We ran r²SCAN on V2PdBaO8 in P-3, trigonal (at 600 kelvin) and found that its lattice thermal conductivity is 1.6 W/(m K), its isotopically pure lattice thermal conductivity is 1.6 W/(m K), its lattice thermal conductivity in 100 nm grains is 1.4 W/(m K), its lattice thermal diffusivity is 0.59 mm²/s, its isochoric heat capacity is 2.65 MJ/(m³ K) and its heat capacity weighted anharmonic linewidth percent of frequency is 5.6. When PdPb2Br6 in P21/c, monoclinic (at 300 kelvin) is calculated with r2SCAN+rVV10, the lattice thermal conductivity is 0.41 W/(m K), the isotopically pure lattice thermal conductivity is 0.41 W/(m K), the lattice thermal conductivity in 100 nm grains is 0.36 W/(m K), the lattice thermal diffusivity is 0.30 mm²/s, the isochoric heat capacity is 1.39 MJ/(m³ K) and the heat capacity weighted anharmonic linewidth percent of frequency is 7.1. When EuLa2S4 in I-42d, tetragonal (at 300 kelvin) is calculated with r²SCAN, the lattice thermal conductivity (a) is 2.0 W/(m K), the lattice thermal conductivity (b) is 2.0 W/(m K) and the lattice thermal conductivity (c) is 2.2 W/(m K). When hexagonal Ga2S3 (at 600 kelvin) is calculated with r²SCAN, the lattice thermal conductivity is 3.0 W/(m K), the isotopically pure lattice thermal conductivity is 3.0 W/(m K), the lattice thermal conductivity in 100 nm grains is 1.9 W/(m K), the lattice thermal diffusivity is 1.6 mm²/s, the isochoric heat capacity is 1.83 MJ/(m³ K) and the heat capacity weighted anharmonic linewidth percent of frequency is 2.7. When ordered CuInSe1.5S0.5 in C2, monoclinic (at 300 kelvin) is calculated with r²SCAN, the lattice thermal conductivity (a) is 6.2 W/(m K), the lattice thermal conductivity (b) is 5.7 W/(m K) and the lattice thermal conductivity (c) is 5.8 W/(m K). When VIn2Te4 in P-3m1, trigonal (at 300 kelvin) is calculated with r2SCAN+rVV10, the lattice thermal conductivity is 5.8 W/(m K), the isotopically pure lattice thermal conductivity is 5.9 W/(m K), the lattice thermal conductivity in 100 nm grains is 3.2 W/(m K), the lattice thermal diffusivity is 4.7 mm²/s, the isochoric heat capacity is 1.22 MJ/(m³ K) and the heat capacity weighted anharmonic linewidth percent of frequency is 1.1. When ordered Sr3.5Ca0.5PtO6 in R32, rhombohedral (at 300 kelvin) is calculated with r²SCAN, the lattice thermal conductivity (a) is 3.7 W/(m K), the lattice thermal conductivity (b) is 3.7 W/(m K) and the lattice thermal conductivity (c) is 4.7 W/(m K). When CrYOTe2 in C2/m, monoclinic (at 600 kelvin) is calculated with r²SCAN (remark: metallic, and in good metals electrons carry most of the heat; the lattice part leaves out scattering by electrons, so may be too high), the lattice thermal conductivity is 1.6 W/(m K), the isotopically pure lattice thermal conductivity is 1.7 W/(m K), the lattice thermal conductivity in 100 nm grains is 1.4 W/(m K), the lattice thermal diffusivity is 0.88 mm²/s, the isochoric heat capacity is 1.87 MJ/(m³ K) and the heat capacity weighted anharmonic linewidth percent of frequency is 4.0. We ran r²SCAN on CrGaS3 in C2/c, monoclinic (at 300 kelvin) and found that its lattice thermal conductivity is 7.4 W/(m K), its isotopically pure lattice thermal conductivity is 7.4 W/(m K), its lattice thermal conductivity in 100 nm grains is 3.0 W/(m K), its lattice thermal diffusivity is 3.8 mm²/s, its isochoric heat capacity is 1.94 MJ/(m³ K) and its heat capacity weighted anharmonic linewidth percent of frequency is 2.0. When W3MoTe2Se6 in P-6m2 (at 600 K) is calculated with r2SCAN+rVV10, the lattice thermal conductivity (a) is 22 W/(m K), the lattice thermal conductivity (b) is 22 W/(m K) and the lattice thermal conductivity (c) is 0.86 W/(m K). We ran r²SCAN on VBiSrO5 in P-1, triclinic (at 300 kelvin) and found that its lattice thermal conductivity (a) is 2.7 W/(m K), its lattice thermal conductivity (b) is 2.2 W/(m K) and its lattice thermal conductivity (c) is 2.7 W/(m K). When PbFeO(BO3) in Pnma (at 600 K) is calculated with r2SCAN+U, the lattice thermal conductivity (a) is 1.2 W/(m K), the lattice thermal conductivity (b) is 2.1 W/(m K) and the lattice thermal conductivity (c) is 1.6 W/(m K).